Q: What does r2SCAN+rVV10 give for RhSe$_6$Ta$_2$ [C2/m, No. 12]?
A: The hull distance is 56 meV per atom, the cohesive energy of the solid is 5.08 eV atom⁻¹, the electronic DOS g(E$_F$) is 0.30 per eV per atom, the γ$_{band}$ is 6.30 mJ/(mol K²), the crystallographic density D$_x$ is 7.76 g/cc and the ΔE$_f$ with SOC is -0.780 eV atom⁻¹.

Task: estimate the DFT (r2SCAN) result for MgPt2In [P4/mmm].
Answer: hull distance 20 meV per atom, cohesive energy of the solid 4.62 eV atom⁻¹, electronic DOS g(E$_F$) 0.23 per eV per atom, γ$_{band}$ 2.12 mJ/(mol K²), crystallographic density D$_x$ 13.31 g/cc and ΔE$_f$ with SOC -0.713 eV atom⁻¹

Task: estimate the PBEsol+DMFT result for TiSiSb [P4/nmm].
Answer: γ$_{el}$ 3.549 mJ/(mol K²)

Task: estimate the r2SCAN+rVV10, quasi-harmonic to first order, at constant pressure, with the electrons' part, if any result for BaNi$_2$ [P2$_1$/m, No. 11].
Answer: r2SCAN-calculated heat capacity Cp at 300 K 73.5 J/(mol K)

Task: estimate the r2SCAN+rVV10 result for amorphous Al92Si8 oxide (remark: a learned potential made the glass).
Answer: phonon contribution to the entropy at 300 K 1.54 k_B per atom and zero point energy E$_{ZP}$ 92.7 meV per atom

Task: estimate the DFT (r2SCAN) result for La$_2$MgOSc [P4/mmm, No. 123].
Answer: hull distance 20 meV per atom, cohesive energy of the solid 4.61 eV atom⁻¹, electronic DOS g(E$_F$) 0.99 per eV per atom, γ$_{band}$ 11.70 mJ/(mol K²) and crystallographic density D$_x$ 4.95 g/cc

Q: What does r2SCAN+rVV10 give for BaCuPSn [P4/nmm, No. 129]?
A: The hull distance is 83 meV per atom, the cohesive energy of the solid is 3.95 eV atom⁻¹, the electronic DOS g(E$_F$) is 0.59 per eV per atom, the γ$_{band}$ is 5.56 mJ/(mol K²), the crystallographic density D$_x$ is 5.78 g/cc and the ΔE$_f$ with SOC is -0.612 eV atom⁻¹.

Task: estimate the PBEsol+DMFT result for AsLa$_2$Ni$_2$Si [P$\bar{6}$m2, No. 187].
Answer: γ$_{el}$ 8.670 mJ/(mol K²)

Q: What does DFT (r2SCAN) give for eta-CFe$_2$W$_4$?
A: The hull distance is 107 meV per atom, the cohesive energy of the solid is 6.92 eV atom⁻¹, the electronic DOS g(E$_F$) is 0.55 per eV per atom, the γ$_{band}$ is 9.17 mJ/(mol K²), the crystallographic density D$_x$ is 15.65 g/cc and the ΔE$_f$ with SOC is 0.069 eV atom⁻¹.

Task: estimate the DFT (r2SCAN) result for Au$_3$La$_2$Zn$_2$ [Cmcm, No. 63].
Answer: hull distance 15 meV per atom, cohesive energy of the solid 3.73 eV atom⁻¹, electronic DOS g(E$_F$) 0.60 per eV per atom, γ$_{band}$ 9.87 mJ/(mol K²), crystallographic density D$_x$ 10.5 g/cc and ΔE$_f$ with SOC -0.746 eV atom⁻¹

Task: estimate the PBEsol+DMFT result for Hf3Ti3CoSb2 [P-62m].
Answer: γ$_{el}$ 17.370 mJ/(mol K²)

Q: What does DFT (r2SCAN) give for Al$_{12}$AuSc$_4$ [Im$\bar{3}$m, No. 229]?
A: The hull distance is 64 meV per atom, the cohesive energy of the solid is 4.13 eV atom⁻¹, the electronic DOS g(E$_F$) is 0.34 per eV per atom, the γ$_{band}$ is 13.6 mJ/(mol K²), the crystallographic density D$_x$ is 3.90 g/cc and the ΔE$_f$ with SOC is -0.453 eV atom⁻¹.

Q: What does r2SCAN+rVV10 give for MnTe$_8$Zr$_4$ [C2/m, No. 12]?
A: The hull distance is 0.0 meV per atom, the cohesive energy of the solid is 4.66 eV atom⁻¹, the electronic DOS g(E$_F$) is 0.34 per eV per atom, the γ$_{band}$ is 10.5 mJ/(mol K²), the crystallographic density D$_x$ is 6.45 g/cc and the ΔE$_f$ with SOC is -1.001 eV atom⁻¹.

Q: What does DFT (r2SCAN) give for In$_3$Ni$_8$Sc [P3m1, No. 156]?
A: The hull distance is 72 meV per atom, the cohesive energy of the solid is 4.24 eV atom⁻¹, the electronic DOS g(E$_F$) is 0.80 per eV per atom, the γ$_{band}$ is 22.8 mJ/(mol K²) and the crystallographic density D$_x$ is 8.83 g/cc.

Q: What does DFT (r2SCAN) give for MgSc$_5$Zr$_4$ [P4/mmm, No. 123]?
A: The hull distance is 41 meV per atom, the cohesive energy of the solid is 4.44 eV atom⁻¹, the electronic DOS g(E$_F$) is 1.06 per eV per atom, the γ$_{band}$ is 25.1 mJ/(mol K²) and the crystallographic density D$_x$ is 4.28 g/cc.

Task: estimate the DFT (r2SCAN) result for Au$_3$Ca$_3$Ga$_8$ [C2/m, No. 12].
Answer: hull distance 44 meV per atom, cohesive energy of the solid 3.34 eV atom⁻¹, electronic DOS g(E$_F$) 0.27 per eV per atom, γ$_{band}$ 8.8 mJ/(mol K²), crystallographic density D$_x$ 7.79 g/cc and ΔE$_f$ with SOC -0.552 eV atom⁻¹

Task: estimate the PBEsol+DMFT result for NiPdSiSr [R3m, No. 160].
Answer: γ$_{el}$ 6.316 mJ/(mol K²)

Task: estimate the r2SCAN+U result for BaW16O42(P2O7)2 [C2/m].
Answer: hull distance 5 meV per atom, electronic DOS g(E$_F$) 0.11 per eV per atom, γ$_{band}$ 19.2 mJ/(mol K²), crystallographic density D$_x$ 6.47 g/cc and total DOS at the Fermi energy calculated with SOC 0.11 per eV per atom

Q: What does DFT (r2SCAN) give for NSc$_3$Zn [Cmcm, No. 63]?
A: The hull distance is 102 meV per atom, the cohesive energy of the solid is 4.68 eV atom⁻¹, the electronic DOS g(E$_F$) is 0.63 per eV per atom, the γ$_{band}$ is 7.45 mJ/(mol K²) and the crystallographic density D$_x$ is 4.21 g/cc.

Q: What does DFT (r2SCAN) give for Ag$_2$LaMg$_3$ [P6/mmm, No. 191]?
A: The hull distance is 0.0 meV per atom, the cohesive energy of the solid is 2.70 eV atom⁻¹, the electronic DOS g(E$_F$) is 0.63 per eV per atom, the γ$_{band}$ is 8.88 mJ/(mol K²) and the crystallographic density D$_x$ is 5.09 g/cc.

Task: estimate the DFT (r2SCAN) result for Sr2Ag4Sn3Ge [P-4m2].
Answer: hull distance 55 meV per atom, cohesive energy of the solid 3.19 eV atom⁻¹, electronic DOS g(E$_F$) 0.40 per eV per atom, γ$_{band}$ 9.4 mJ/(mol K²), crystallographic density D$_x$ 6.96 g/cc and ΔE$_f$ with SOC -0.322 eV atom⁻¹

Q: What does PET-OMat, harmonic, at constant volume, on a structure that the potential relaxed and DFT didn't give for O$_6$RuY$_2$Zn [P2$_1$/c, No. 14]?
A: The harmonic phonon heat capacity at 298 K calculated with a machine-learned potential is 202 J/(mol K).

Task: estimate the r2SCAN+rVV10 result for HgO$_2$Rb$_6$ [P$\bar{3}$1m, No. 162].
Answer: hull distance 54 meV per atom, cohesive energy of the solid 2.02 eV atom⁻¹, electronic DOS g(E$_F$) 0.43 per eV per atom, γ$_{band}$ 9.09 mJ/(mol K²), crystallographic density D$_x$ 3.37 g/cc and ΔE$_f$ with SOC -0.757 eV atom⁻¹

Q: What does PBEsol+DMFT give for NbS$_3$SeSn$_2$Te$_2$ [Cm, No. 8]?
A: The γ$_{el}$ is 9.243 mJ/(mol K²).